Compound  Space group  Theory  R at λ = 450 nm [%]  R at λ = 550 nm [%]  R at λ = 633 nm [%]  R at λ = 650 nm [%]
orthorhombic Mg3Ag2Ga9  Immm, #71  r2SCAN  74  73  73  73
tetragonal CaCuBi2  P4/nmm, #129  r2SCAN+rVV10  40  33  56  59